Simulation summary

crystal & symmetry & theory & remark & result \\
\hline
Ti-Mo-Ga compound Ti3MoGa2 & No. 65 & DFT-r2SCAN & - & calculated density 6.72 g/cc; energy above the convex hull of competing phases -28 meV atom⁻¹; crystal binding energy relative to isolated atoms 4.70 eV/atom; electronic density of states at the Fermi level N(EF) 0.29 per eV per atom \\
YZrCo3Al & R3m & DFT-r2SCAN & - & calculated density 7.089 g/cc; average nearest-neighbor distance 2.542 Å; mean nearest-neighbour (NN) distance of zirconium for a coordination number of 16 2.993 Å; mean nearest-neighbour (NN) distance of yttrium for a coordination number of 16 2.987 Å \\
nickel iron oxide (Ni2FeO3) & No. 15 & r2SCAN+U & - & calculated density 6.41 g/cc \\
Cd2ZnBeS2Se2 & No. 6 & DFT-r2SCAN & - & calculated density 4.835 g/cc; average nearest-neighbor distance 2.313 Å; lattice parameter along the a axis 6.477 Å; b 3.965 Å; c-axis lattice parameter 6.970 Å; β (conventional cell) 90.27 ° \\
a-HfO2–ZrO2–Al2O3 (63.8 mol% HfO2, 29.8 mol% ZrO2, 6.4 mol% Al2O3) & - & r2SCAN+rVV10 & a learned potential made the glass & mass density (ρ) 7.85 g/cc \\
a-Ge35Te34S31 & - & r2SCAN+rVV10 & a learned potential made the glass & mass density (ρ) 4.322 g/cc; E 22.103 GPa; mean coordination number 2.707; average bond distance 2.459 Å; energy of formation ΔEf -0.097 eV/atom \\
Ba13B66 & P4/mmm & r2SCAN+rVV10 & - & calculated density 4.34 g/cc; energy above the convex hull of competing phases 15 meV atom⁻¹; crystal binding energy relative to isolated atoms 6.12 eV/atom; electronic density of states at the Fermi level N(EF) 0.03 per eV per atom \\
a-SiO2–Li2O–TiO2 (64.2 mol% SiO2, 21.2 mol% Li2O, 14.5 mol% TiO2) & - & r2SCAN+rVV10 & a learned potential made the glass & mass density (ρ) 2.575 g/cc; E 76.7 GPa; mean cationic coordination number ⟨CN⟩ 4.14; average bond distance 1.800 Å; energy of formation ΔEf -2.89 eV/atom \\
Fe69Nb18B13 metallic glass & - & DFT-r2SCAN & a learned potential made the glass & mass density (ρ) 7.750 g/cc; mean coordination number 12.29; average bond distance 2.586 Å; energy of formation ΔEf 0.066 eV/atom \\
V3Mn3Si2 & R32 & DFT-r2SCAN & - & calculated density 6.46 g/cc \\
rubidium aluminate (RbAlO2) & No. 122 & DFT-r2SCAN & - & calculated density 3.88 g/cc; energy above the convex hull of competing phases -160 meV atom⁻¹; crystal binding energy relative to isolated atoms 5.29 eV/atom \\
titanium cobalt beryllium silicide (Ti3Co4Be7Si) & No. 71 & DFT-r2SCAN & - & calculated density 5.00 g/cc; energy above the convex hull of competing phases 20 meV atom⁻¹; crystal binding energy relative to isolated atoms 4.65 eV/atom; electronic density of states at the Fermi level N(EF) 0.48 per eV per atom \\
barium iridium gallium germanide (BaIr2Ga4Ge) & No. 140 & DFT-r2SCAN & - & calculated density 8.09 g/cc; crystal binding energy relative to isolated atoms 4.13 eV/atom; electronic density of states at the Fermi level N(EF) 0.317 per eV per atom \\
chromium molybdenum telluride (CrMoTe4) & No. 187 & r2SCAN+rVV10 & - & calculated density 6.91 g/cc; energy above the convex hull of competing phases 86 meV atom⁻¹; crystal binding energy relative to isolated atoms 3.55 eV/atom; electronic density of states at the Fermi level N(EF) 0.15 per eV per atom \\
a-Se59Sb22As19 & - & r2SCAN+rVV10 & a learned potential made the glass & mass density (ρ) 4.87 g/cc \\
Pd-Ag-Ga compound PdAgGa2 & No. 129 & DFT-r2SCAN & - & calculated density 8.58 g/cc; energy above the convex hull of competing phases 25 meV atom⁻¹; crystal binding energy relative to isolated atoms 3.48 eV/atom; electronic density of states at the Fermi level N(EF) 0.32 per eV per atom \\